DFT results

Task: estimate the r2SCAN+U result for Ba2NiRuO6 (R-3m).
Answer: mean Ba on-site force constant 81 N/m, mean Ni on-site force constant 190 N/m, mean Ru on-site force constant 547 N/m and mean O on-site force constant 151 N/m

Task: estimate the r2SCAN+rVV10 result for K2LiInAs2 (#64).
Answer: mean K on-site force constant 32 N/m, mean Li on-site force constant 34 N/m, mean In on-site force constant 119 N/m and mean As on-site force constant 89 N/m

Task: estimate the r2SCAN result for Cu2ZnO4 (#88).
Answer: mean Cu on-site force constant 385 N/m, mean Zn on-site force constant 129 N/m and mean O on-site force constant 221 N/m

Q: What does r2SCAN give for Li2SiF6 (#150)?
A: The mean Li on-site force constant is 51 N/m, the mean Si on-site force constant is 650 N/m and the mean F on-site force constant is 190 N/m.

Q: What does r2SCAN give for SrNiOS (P4/nmm)?
A: The mean Sr on-site force constant is 96 N/m, the mean Ni on-site force constant is 138 N/m, the mean O on-site force constant is 101 N/m and the mean S on-site force constant is 123 N/m.

Q: What does r2SCAN+rVV10 give for Cs2Pd3Se4 (#69)?
A: The mean Cs on-site force constant is 27 N/m, the mean Pd on-site force constant is 165 N/m and the mean Se on-site force constant is 124 N/m.

Q: What does r2SCAN give for Sr3SiP4 (#62)?
A: The mean Sr on-site force constant is 76 N/m, the mean Si on-site force constant is 194 N/m and the mean P on-site force constant is 124 N/m.

Q: What does r2SCAN give for ZrIn2 (#141)?
A: The mean Zr on-site force constant is 124 N/m and the mean In on-site force constant is 98 N/m.

Q: What does r2SCAN+rVV10 give for C10H14B2Cl4MnN2O4 (#2)?
A: The mean N on-site force constant is 889 N/m, the mean H on-site force constant is 238 N/m, the mean Mn on-site force constant is 81 N/m, the mean B on-site force constant is 653 N/m, the mean C on-site force constant is 803 N/m and the mean O on-site force constant is 516 N/m.

Task: estimate the r2SCAN+rVV10 result for BaSrVS4 (P21/m).
Answer: mean Ba on-site force constant 58 N/m, mean Sr on-site force constant 66 N/m, mean V on-site force constant 314 N/m and mean S on-site force constant 107 N/m

Q: What does r2SCAN give for MgWO4 (#13)?
A: The mean Mg on-site force constant is 160 N/m, the mean W on-site force constant is 759 N/m and the mean O on-site force constant is 272 N/m.

Q: What does r2SCAN+rVV10 give for CsPrZnTe3 (#63)?
A: The mean Cs on-site force constant is 25 N/m, the mean Pr on-site force constant is 96 N/m, the mean Zn on-site force constant is 65 N/m and the mean Te on-site force constant is 80 N/m.